Within r2SCAN, Ba2N2Br in C2/c, no. 15 (-0.8% [100] uniaxial strain) is found to have a density of electronic states g(E) within roughly 0.2 eV on either side of the Fermi level of 0.453 states/eV per atom, a strain energy of 0.221 meV atom⁻¹ and a uniaxial stress (tension positive) of -0.365 GPa.
TaRuIrRh in Pmmm, no. 47 (in the TaRuIrCo lattice) was studied in SCAN+rVV10, where its density of electronic states g(E) within roughly 0.2 eV on either side of the Fermi level equals 0.609 states/eV per atom and its average v_F equals 5.465 10⁵ m/s.
Within PBEsol, Ta2Mo4C3 in Cm, no. 8 is found to have a density of electronic states g(E) within roughly 0.2 eV on either side of the Fermi level of 0.420 states/eV per atom and an energy relative to the C2/m ordering with 50% unlike pairs of -4.955 meV atom⁻¹.
Within PBEsol, MoCo4Ga3 in P4/mmm, no. 123 is found to have a density of electronic states g(E) within roughly 0.2 eV on either side of the Fermi level of 0.635 states/eV per atom, a Hill shear modulus of 90.51 GPa, a Hill Young's modulus E_H of 238.9 GPa, an elastic stiffness constant C11 of 344.3 GPa, an elastic stiffness constant C12 of 133.2 GPa and an elastic stiffness constant C13 of 199.3 GPa.